{"formula": "skutterudite CoSb3", "xc": "BLYP", "bulk modulus [GPa]": 68, "observed": "bulk modulus = 84 GPa (skutterudite)"}
{"formula": "Te2Se", "sg": "R3m", "case": "(11-20) surface, ending in Te2Se over Te2Se", "xc": "r²SCAN+rVV10", "surface energy γ [J m-2]": 0.4}
{"formula": "monoclinic barium tantalum oxide (Ba2Ta2O7)", "sg": "C2/m", "xc": "DFT-r2SCAN", "magnitude of e²qQ/h at the Ta site [MHz]": 1102, "highest nuclear quadrupole resonance frequency of tantalum [MHz]": 235}
{"formula": "Ca3PtGa3Sn2", "sg": "P-62m", "xc": "DFT-r2SCAN", "partial DOS of Ca 3d states at EF per eV and Ca atom": 0.18, "partial DOS of Pt 5d states at EF per eV and Pt atom": 0.084, "partial DOS of Ga 4s states at EF per eV and Ga atom": 0.048, "partial DOS of Ga 4p states at EF per eV and Ga atom": 0.23, "partial DOS of Sn 5s states at EF per eV and Sn atom": 0.007, "partial DOS of Sn 5p states at EF per eV and Sn atom": 0.33}
{"formula": "tetragonal intermetallic MgMn4Rh5", "sg": "P4/mmm", "xc": "DFT-r2SCAN", "cell volume per atom [Å3/atom]": 14}
{"formula": "monoclinic intermetallic LaNiAl", "sg": "C2/m", "xc": "MACE-MPA-0 (machine-learned potential)", "lowest optical-branch frequency at the BZ center (negative for an imaginary mode) [cm⁻¹]": 64.23}
{"formula": "orthorhombic rubidium beryllium fluoride (Rb2BeF4)", "sg": "Pnma", "case": "(010) surface plane, outermost layer F, subsurface Rb2BeF2, from the bulk band edges", "xc": "DFT-HSE06", "VBM depth below vacuum [eV]": 9.2}
{"formula": "CuSnP", "sg": "P-6m2", "xc": "DFT-r2SCAN", "N(EF) including spin-orbit coupling [per eV per atom]": 0.23}
{"formula": "Pt(100) on top of AgYTe2(001)", "xc": "r²SCAN+rVV10", "minimum interfacial distance [Å]": 2.58, "potential step due to the interface dipole [eV]": 1.59}
{"formula": "hexagonal intermetallic MgAgGa", "sg": "P-6m2", "xc": "DFT-r2SCAN", "Mg-site Vzz [×10²¹ V/m²]": -0.10, "Mg quadrupolar asymmetry parameter ηQ": 0.00, "magnitude of e²qQ/h at the Mg site [MHz]": 0.499, "highest nuclear quadrupole resonance frequency of magnesium [MHz]": 0.150, "Ag-site Vzz [×10²¹ V/m²]": 7.21, "Ag quadrupolar asymmetry parameter ηQ": 0.00}
{"formula": "orthorhombic AmBrCl", "sg": "Pnma", "xc": "r²SCAN+rVV10", "Am spin moment magnitude (with SOC) [μB]": 6.42, "total spin magnetic moment with spin-orbit coupling [μB per formula unit]": 6.87}
{"formula": "hexagonal intermetallic NbCrIr6", "sg": "P-6m2", "xc": "DFT-r2SCAN", "ΔHf [eV atom⁻¹]": -0.4}
{"formula": "triclinic C6Al2Cl10N2S4", "sg": "P-1", "xc": "rVV10", "hole effective mass mh* harmonically averaged over directions [m_e]": 2.660}
{"formula": "orthorhombic La4BiNS2", "sg": "Cmcm", "xc": "r²SCAN+rVV10", "reflectivity for light of wavelength 450 nm [%]": 32, "reflectivity for light of wavelength 550 nm [%]": 29, "reflectivity for light of wavelength 633 nm [%]": 26, "reflectivity for light of wavelength 650 nm [%]": 26}
{"formula": "monoclinic CaPbCdO2Cl2", "sg": "Cm", "xc": "DFT-r2SCAN", "E_above_hull [meV atom⁻¹]": 20, "cohesive energy per atom [eV atom⁻¹]": 3.95, "density ρ [g/cm^3]": 5.27, "formation energy with SOC [eV atom⁻¹]": -1.875}
{"formula": "SbTe", "sg": "R-3m", "xc": "r²SCAN+D4", "density ρ [g/cm^3]": 6.52, "energy relative to competing phases [meV atom⁻¹]": 62, "N(EF) [per eV per atom]": 0.50}
{"formula": "tetragonal Al4PBiSb2", "sg": "I-42m", "xc": "DFT-PBEsol", "cell volume per atom [Å3/atom]": 27}
{"formula": "trigonal aluminum tin antimonide (AlSn3Sb3)", "sg": "P3m1", "xc": "r²SCAN+rVV10", "density ρ [g/cm^3]": 6.00, "energy relative to competing phases [meV atom⁻¹]": 17, "N(EF) [per eV per atom]": 0.30}
{"formula": "trigonal intermetallic TiMoCo", "sg": "P3m1", "xc": "DFT-PBEsol", "net magnetic moment μ [μB per atom]": 0.1}
{"formula": "trigonal lithium neodymium antimonide (Li3NdSb2)", "sg": "P-3m1", "xc": "DFT-r2SCAN", "real part of the dielectric function at 633 nm": 9.5, "imaginary part of the dielectric constant at a wavelength of 633 nm": 14}
{"formula": "orthorhombic francium silver protactinium selenide (FrAgPaSe3)", "sg": "Cmcm", "xc": "r²SCAN+rVV10", "Se 4p-band center vs. VBM (occupied states) [eV]": -3.13}
{"formula": "hexagonal intermetallic Sc3PdPt2In3", "sg": "P-62m", "xc": "DFT-r2SCAN", "ρλ along the worst axis [×10⁻¹⁶ Ω m²]": 25.0}
{"formula": "orthorhombic Ba2CdAsP", "sg": "Cmc21", "xc": "r²SCAN+rVV10", "cell volume per atom [Å3/atom]": 31}
{"formula": "orthorhombic Nb2Ru2CN", "sg": "Imm2", "xc": "DFT-r2SCAN", "cell volume per atom [Å3/atom]": 12}
{"formula": "VCoPt6", "sg": "P4/mmm", "xc": "DFT-r2SCAN", "density of electronic states at εF [per eV per atom]": 0.84}
{"formula": "MnFeNiSi", "sg": "F-43m", "xc": "DFT-r2SCAN", "imaginary dielectric function ε2 (interband only) at 3 eV": 15, "imaginary dielectric function ε2 (interband only) at 5 eV": 10}
{"formula": "Sc4Pt2CuAu", "sg": "R-3m", "xc": "DFT-r2SCAN", "density of electronic states at εF [per eV per atom]": 0.62}
{"formula": "monoclinic Ba6O5F", "sg": "C2/m", "case": "As_O (site 2 of 3), 1 of 15 replaced", "xc": "DFT-r2SCAN", "electronic DOS in a window of about ±0.4 eV centered on the Fermi energy [states/eV per atom]": 0.159}
{"formula": "orthorhombic intermetallic Er5Bi3", "sg": "Pnma", "xc": "r²SCAN+rVV10", "partial DOS of Er 5d states at EF per eV and Er atom": 0.87, "partial DOS of Bi 6s states at EF per eV and Bi atom": 0.007, "partial DOS of Bi 6p states at EF per eV and Bi atom": 0.093}
{"formula": "monoclinic titanium hafnium niobium oxide (TiHf2NbO8)", "sg": "Cm", "xc": "DFT-PBEsol", "cell volume per atom [Å3/atom]": 13}
{"formula": "trigonal SnGeSi", "sg": "P3m1", "case": "biaxially strained by +1% in the (0001) plane", "xc": "DFT-PBEsol", "lowest optical-branch frequency at the BZ center (negative for an imaginary mode) [cm⁻¹]": 43.43}
{"formula": "orthorhombic Zr(SeO4)2", "sg": "Pnma", "xc": "DFT-r2SCAN", "energy offset between the first and second valence bands [eV]": 0.00}